{"compound": "PaBaRb₂Se₄", "space_group": "P2/m, monoclinic", "method": "r2SCAN+rVV10", "electron effective mass m* [m0]": 7.50}
{"compound": "Ti₂MnS₆", "space_group": "C2/m, monoclinic", "method": "hybrid DFT (HSE06)", "theoretical E_g (direct) [eV]": 0.89}
{"compound": "high-pressure orthorhombic iron tetraphosphide", "method": "DFT (r2SCAN)", "maximum phonon frequency [cm⁻¹]": 527, "frequency of the highest longitudinal optical (LO) mode at the Γ point [cm⁻¹]": 527, "average phonon frequency [cm⁻¹]": 336, "Debye temperature θ_D from the average phonon frequency [K]": 644, "largest phonon band gap [cm⁻¹]": 17, "vibrational energy at 0 K [meV per atom]": 62.5}
{"compound": "TiMnK₂S₄", "space_group": "Fddd, orthorhombic", "method": "hybrid DFT (HSE06)", "theoretical band gap [eV]": 2.08}